TiNiPd (P4/nmm) by r²SCAN → unit cell volume (6 atoms) 82.56 Å³, volume per atom 13.76 Å³
HfSi2N4 (Imma) by PET-MAD-S 1.6+D3(BJ) (machine-learned potential) → volume of the unit cell (28 atoms) 276.7 Å³
YRh3Ga2 (P6/mmm) by HISS+SOC → unit cell volume 99.98 Å³, number of atoms in the cell 6
InGaO3 (R3c) by r²SCAN → cell volume V (hexagonal axes) 329.7 Å³, number of formula units Z 6, volume per atom 10.99 Å³
Mg4MnTe5 (I-4) by r2SCAN+rVV10 → cell volume V (Z = 2) 659.2 Å³
kesterite-type Cu2ZnSnS4 by r2SCAN+SOC → unit cell volume (16 atoms) 317.1 Å³
CrSb2S6 (C2/m) by r2SCAN+rVV10 → conventional cell volume (18 atoms) 392.6 Å³, volume per atom 21.81 Å³
Cs2MnTe2 (Ibam) by MACE-MPA-0 (machine-learned potential) → cell volume 897.1 Å³, number of formula units Z 4